Crystal & Space group & Method & Result \\
\hline
orthorhombic Ti-Au-In compound Ti4AuIn & Cmmm & r2SCAN meta-GGA & electrons per atom (filled shells, In 5p) 2.7; band centre from the Fermi level (filled shells, In 5p) -3.04 eV \\
tetragonal Sr2IrCuC (strontium iridium copper carbide) & P4/mmm & r2SCAN meta-GGA & electrons per atom (filled shells, Ir 5d) 8.0; band centre from the Fermi level (filled shells, Ir 5d) -2.57 eV; electrons per atom (filled shells, Cu 3d) 9.9; band centre from the Fermi level (filled shells, Cu 3d) -2.34 eV; electrons per atom (filled shells, C 2p) 3.6; band centre from the Fermi level (filled shells, C 2p) -3.21 eV \\
C7H11N3O & P21/m & r²SCAN+rVV10 & electrons per atom (filled shells, C 2p) 2.8; band centre from the valence band top (filled shells, C 2p) -5.17 eV; electrons per atom (filled shells, H 1s) 0.7; band centre from the valence band top (filled shells, H 1s) -5.85 eV; electrons per atom (filled shells, O 2p) 4.7; band centre from the valence band top (filled shells, O 2p) -3.48 eV \\
triclinic Ba3Ga3N5 (barium gallium nitride) & P-1 & r2SCAN meta-GGA & electrons per atom (filled shells, Ba 5p) 5.9; band centre from the valence band top (filled shells, Ba 5p) -12.23 eV; electrons per atom (filled shells, Ga 4s) 0.8; band centre from the valence band top (filled shells, Ga 4s) -7.54 eV; electrons per atom (filled shells, Ga 4p) 1.1; band centre from the valence band top (filled shells, Ga 4p) -3.04 eV \\
orthorhombic AlMgLa3SrO8 & Amm2 & r2SCAN meta-GGA & electrons per atom (filled shells, La 5d) 1.2; band centre from the valence band top (filled shells, La 5d) -2.16 eV; electrons per atom (filled shells, La 4f) 0.2; band centre from the valence band top (filled shells, La 4f) -1.37 eV; electrons per atom (filled shells, Al 3p) 0.6; band centre from the valence band top (filled shells, Al 3p) -3.20 eV \\
tetragonal Ca2Pd3GaSi4 (calcium palladium gallium silicide) & P-4m2 & r2SCAN meta-GGA & electrons per atom (filled shells, Pd 4d) 9.3; band centre from the Fermi level (filled shells, Pd 4d) -4.13 eV; electrons per atom (filled shells, Ga 4s) 1.1; band centre from the Fermi level (filled shells, Ga 4s) -7.42 eV; electrons per atom (filled shells, Ga 4p) 2.4; band centre from the Fermi level (filled shells, Ga 4p) -4.32 eV \\
Nb6NiC4 & Cmcm & r2SCAN meta-GGA & electrons per atom (filled shells, Nb 4d) 4.0; band centre from the Fermi level (filled shells, Nb 4d) -3.51 eV; electrons per atom (filled shells, Ni 3d) 8.7; band centre from the Fermi level (filled shells, Ni 3d) -2.41 eV; electrons per atom (filled shells, C 2p) 3.2; band centre from the Fermi level (filled shells, C 2p) -4.47 eV \\
tetragonal LaYSb (lanthanum yttrium antimonide) & I4/mmm & r²SCAN+rVV10 & electrons per atom (filled shells, La 5d) 2.2; band centre from the Fermi level (filled shells, La 5d) -1.91 eV; electrons per atom (filled shells, La 4f) 0.1; band centre from the Fermi level (filled shells, La 4f) -1.66 eV; electrons per atom (filled shells, Y 4d) 2.1; band centre from the Fermi level (filled shells, Y 4d) -1.62 eV \\